DFT results

r2SCAN+rVV10 predicts that BaEr$_{2}$Te$_{4}$ [Pnma, No. 62] has a unit-cell volume of 971.6 Å³ and a number of formula units Z of 4.

SevenNet-l3i5 (machine-learned potential) predicts that ordered Hg$_{0.5}$Cd$_{0.5}$S$_{0.5}$Te$_{0.5}$ [P3m1, No. 156] has a unit-cell volume (4 atoms) of 126.0 Å³.

r2SCAN+rVV10 predicts that CdZn2O3 [Cmc21] has a unit-cell volume (Z = 4) of 311.8 Å³.

r²SCAN gives bcc Mo a unit-cell volume of 31.39 Å³ and a number of atoms in the cell of 2.

r2SCAN+U gives LaCoTcO$_{6}$ [P312, No. 149] a unit-cell volume (Z = 1) of 113.4 Å³.

r²SCAN gives ordered Zr$_{0.5}$Ti$_{0.5}$B$_{2}$ [Pbam, No. 55] a unit-cell volume (24 atoms) of 234.0 Å³.

GGA-PBEsol gives YHfN$_{2}$ [P4/mmm, No. 123] a unit-cell volume of 50.40 Å³ and a number of formula units Z of 1.

r²SCAN predicts that TaPt$_{3}$ [I4/mmm, No. 139] has a unit-cell volume of 250.2 Å³, a number of formula units Z of 4 and a volume per atom of 15.64 Å³.